DFT results

crystal & space group & system & method & remark & result \\
\hline
monoclinic Mn$_2$Ti$_3$O$_8$ & C2/m & - & r²SCAN+U & - & largest spin moment within a sphere 4.22 μB \\
RbHg2InTe4 & I222 & - & DFT-r2SCAN & - & lattice constant a 7.415 Å; lattice constant b 9.006 Å; lattice constant c 9.528 Å; density 5.803 g/cm³; mean distance to the nearest neighbour 2.838 Å \\
SrTiIr & P4/nmm & - & DFT-r2SCAN & - & mean Bader basin volume (Sr) 24.3 Å³; mean Bader basin volume (Ti) 11.0 Å³; mean Bader basin volume (Ir) 42.2 Å³ \\
orthorhombic KCaClBr$_2$ & Cmcm & Sr$_{K}$ center, substitution level 1/6 & DFT-HSE06 & - & computed widest gap near the Fermi level 5.645 eV; computed gap between filled and empty levels 0.000 eV \\
defect chalcopyrite HgGa$_2$Se$_4$ & I-4 & - & r²SCAN+rVV10 & - & mean electron effective mass 0.15 electron masses \\
tetragonal Mn$_5$Sn$_7$(101) surface & I4mm & terminated by 2 Sn over Sn & DFT-r2SCAN & - & work function 4.44 eV \\
triclinic TeSe & P1 & T = 300 K & r²SCAN+rVV10 & - & lattice thermal conductivity (a) 1.3 W/(m K); lattice thermal conductivity (b) 1.1 W/(m K); lattice thermal conductivity (c) 2.5 W/(m K) \\
monoclinic LiSr$_2$Be(B$_2$O$_5$)(BO$_3$) & P2$_1$/c & T = 300 K & DFT-r2SCAN & - & frequency below which heat is carried (50%) 41 cm-1; frequency below which heat is carried (90%) 211 cm-1 \\
monoclinic Na$_2$LaScTe$_4$ & P2/m & - & r²SCAN+rVV10 & - & quadrupole coupling size (Sc) 2.49 MHz; highest NQR line (Sc) 0.486 MHz \\
V$_3$B$_2$ deposited on AlGaN$_2$ (10-10) & - & - & r²SCAN with HSE06 band edges & this method failed its lab check & electron barrier 1.72 eV; hole barrier 2.46 eV \\
TaMoB2 & Amm2 & - & DFT-r2SCAN & - & reflectance (450 nm) 47 %; reflectance (550 nm) 53 %; reflectance (633 nm) 54 %; reflectance (650 nm) 54 % \\
tetragonal Li$_4$LaBi$_2$ & P4$_2$/mnm & - & DFT-r2SCAN & - & magnetisation 0.055 T; spin polarisation at Fermi level -4 % \\
chalcopyrite AgInSe$_2$ & #122 & beryllium at the silver position, 1-in-8 replacement & DFT-r2SCAN & - & lattice constant a 6.072 Å; lattice constant c 11.93 Å; mean distance from the doped site to its 4 nearest neighbours 2.296 Å; change in volume per atom -2.028 % \\
MnRhGe & P-62m & - & DFT-r2SCAN & has imaginary modes; without LO-TO splitting & highest zone-center phonon frequency 280 cm⁻¹ \\
monoclinic LiAl$_7$O$_2$N$_6$ & P2/m & - & DFT-r2SCAN & - & formation energy -1.95 eV per atom \\
triclinic CaGeO$_3$ & P-1 & Ge$_{Ca}$ center, 2i position, fractional coordinates 0.07, 0.43, 0.17 & r²SCAN with HSE06 band edges & further charges may be stable & transition level above valence band (+2/0) 3.31 eV; transition level below conduction band (+2/0) 1.91 eV \\